We ran r2SCAN on Rb₅GdCr₄O₁₆ (P2/m) and found that its ΔE_hull is 0.0 meV/atom, its energy of cohesion is 4.84 eV atom⁻¹ and its ρ is 4.05 g cm⁻³.
We ran r2SCAN+rVV10 on BaGa₄Se₇ (Pmn2₁) and found that its ΔE_hull is 3 meV/atom, its energy of cohesion is 3.80 eV atom⁻¹ and its ρ is 5.17 g cm⁻³.
When Sr₂CaBr₆ (P4₂/mnm) is calculated with r2SCAN+rVV10, the ΔE_hull is 46 meV/atom, the energy of cohesion is 4.00 eV atom⁻¹ and the ρ is 3.50 g cm⁻³.
We ran r2SCAN+rVV10 on Ag₃InGa₈Se₁₄ (Cm) and found that its ΔE_hull is 5 meV/atom, its energy of cohesion is 3.46 eV atom⁻¹ and its ρ is 5.36 g cm⁻³.
We ran r2SCAN+U on LiCuMnCl4 (Imma) and found that its ΔE_hull is 14 meV/atom and its ρ is 3.18 g cm⁻³.
When AcHAt₂ (R3m) is calculated with r2SCAN+rVV10, the ΔE_hull is 0.0 meV/atom, the ρ is 7.86 g cm⁻³ and the ΔEf with SOC is -1.240 eV atom⁻¹.
When TlCe(SO₄)₂ (R3̄m) is calculated with r2SCAN+U, the ΔE_hull is 11 meV/atom and the ρ is 5.21 g cm⁻³.
When PdTeO₄ (C2/c) is calculated with r2SCAN, the ΔE_hull is 165 meV/atom, the energy of cohesion is 3.61 eV atom⁻¹, the ρ is 5.04 g cm⁻³ and the ΔEf with SOC is -0.641 eV atom⁻¹.
We ran r2SCAN on Ca2ZnAs2 (Cmc21) and found that its ΔE_hull is 0.0 meV/atom, its energy of cohesion is 3.44 eV atom⁻¹ and its ρ is 4.14 g cm⁻³.
When tetragonal Y₂Ge₂O₇ is calculated with r2SCAN, the ΔE_hull is 8 meV/atom, the energy of cohesion is 6.11 eV atom⁻¹ and the ρ is 5.02 g cm⁻³.
When C14H14BrFO (P1) is calculated with r2SCAN+rVV10, the ΔE_hull is 183 meV/atom, the energy of cohesion is 4.87 eV atom⁻¹ and the ρ is 1.69 g cm⁻³.
We ran r2SCAN on Sr₂NBr (R3̄m) and found that its ΔE_hull is 0.0 meV/atom, its energy of cohesion is 3.95 eV atom⁻¹ and its ρ is 4.55 g cm⁻³.
We ran r2SCAN+U on Bi₅FeTi₃O₁₅ (P2₁) and found that its ΔE_hull is 10 meV/atom, its ρ is 8.00 g cm⁻³ and its ΔEf with SOC is -2.047 eV atom⁻¹.
When VMo₂S₄ (C2/m) is calculated with r2SCAN, the ΔE_hull is 21 meV/atom, the energy of cohesion is 4.95 eV atom⁻¹ and the ρ is 5.32 g cm⁻³.
We ran r2SCAN on Na₃LiWO₅ (P1̄) and found that its ΔE_hull is 0.0 meV/atom, its energy of cohesion is 4.93 eV atom⁻¹, its ρ is 4.98 g cm⁻³ and its ΔEf with SOC is -2.226 eV atom⁻¹.
When Tl3UCl6 (P21/c) is calculated with r2SCAN+U, the ΔE_hull is 31 meV/atom and the ρ is 5.29 g cm⁻³.